- VPd<sub>2</sub>, (100) slab, thickness ~12 Å, Pt replacing the outermost Pd atoms: DFT-HSE06 near-Fermi-level density of states (DOS, window half-width ≈ 0.2 eV) 0.604 states/eV per atom
- Al0.0625Ga0.9375As0.125Sb0.875/AlAs0.3125Sb0.6875 on InP(110): HSE06 + spin-orbit coupling CBO (AlAs<sub>0.3125</sub>Sb<sub>0.6875</sub> relative to Al<sub>0.0625</sub>Ga<sub>0.9375</sub>As<sub>0.125</sub>Sb<sub>0.875</sub>) 0.021 eV, VBO (Al<sub>0.0625</sub>Ga<sub>0.9375</sub>As<sub>0.125</sub>Sb<sub>0.875</sub> relative to AlAs<sub>0.3125</sub>Sb<sub>0.6875</sub>) 0.629 eV, calculated band gap E<sub>g</sub> of Al<sub>0.0625</sub>Ga<sub>0.9375</sub>As<sub>0.125</sub>Sb<sub>0.875</sub> 0.530 eV, calculated band gap E<sub>g</sub> of AlAs<sub>0.3125</sub>Sb<sub>0.6875</sub> 1.180 eV
- CaCrP2O7 (space group P-1), at 600 K: r2SCAN+U κ<sub>ph</sub> 1.6 W/(m K), isotopically pure κ<sub>ph</sub> 1.6 W/(m K), κ<sub>ph</sub> with boundary scattering for 100 nm grains 1.5 W/(m K), lattice thermal diffusivity α<sub>L</sub> 0.52 mm²/s, ρc_v 3.01 MJ/(m³ K), C<sub>v</sub>-weighted anharmonic phonon linewidth as % of frequency 7.1
- V<sub>2</sub>CrGa (space group P4<sub>2</sub>/mmc): DFT-r2SCAN calculated E<sub>gap</sub> 0.00 eV
- A15 Mo3Si (space group Pm-3n): DFT-r2SCAN square root of the per-axis mean-square displacement (MSD) of Mo at 0 K 0.031 angstrom, square root of the per-axis mean-square displacement (MSD) of Si at 0 K 0.046 angstrom
- Am(SO<sub>4</sub>)<sub>2</sub>·4H<sub>2</sub>O (space group Fddd): r2SCAN+rVV10 calculated E<sub>gap</sub> 0.38 eV
- tetragonal CaO<sub>2</sub> (001) on cubic PbSe (100): r2SCAN+rVV10 with HSE06 band edges VBO (CaO<sub>2</sub> relative to PbSe) -2.15 eV, CBO (CaO<sub>2</sub> relative to PbSe) 2.65 eV
- CsMgUBr6 (space group P-31c): DFT-HSE06 maximum absolute local magnetic moment on U (atomic-sphere integration) 2.79 μ_B
- Na<sub>3</sub>TcBr<sub>8</sub> (space group C222): r2SCAN+rVV10 E<sub>form</sub> -1.05 eV/atom
- RuRhPt (space group Pmmn): DFT-r2SCAN avg. Bader charge (Ru) 0.25 e, avg. Bader charge (Rh) 0.09 e, avg. Bader charge (Pt) -0.34 e
- RaZn<sub>2</sub>As<sub>2</sub> (space group I4/mmm): DFT-r2SCAN calculated E<sub>gap</sub> 0.16 eV
- Cd(BF<sub>4</sub>)F (space group C2/c): DFT-r2SCAN m<sub>h</sub>* (∥ c) 1.1 m₀, m<sub>h</sub>* (⊥ bc plane) 1.6 m₀, hole effective mass along b 13 m₀
- tetragonal ZrAl<sub>3</sub> (101) deposited on rhombohedral RbErS<sub>2</sub> (10-14): r2SCAN+rVV10 smallest cross-interface atomic separation 2.43 angstrom, interfacial dipole energy 1.48 eV
- C<sub>7</sub>H<sub>13</sub>N<sub>3</sub>O<sub>5</sub> (space group P2<sub>1</sub>): r2SCAN+rVV10 per-atom electron population of the occupied N(2p) states 3.0, occupied N 2p band centre relative to the VBM -4.56 eV
- CsGdMgS<sub>3</sub> (space group Cmcm): r2SCAN+rVV10 antiferromagnetic ordering temperature 4.3 K, molecular-field ordering temperature 11 K, asymptotic Curie temperature -11 K, magnon energy bandwidth 0.79 meV, spin-wave velocity v<sub>sw</sub> (maximum) 0.40 km s⁻¹
- Pd3Ag (space group I4/mmm): DFT-r2SCAN density of states at the Fermi energy 1.04 per eV per atom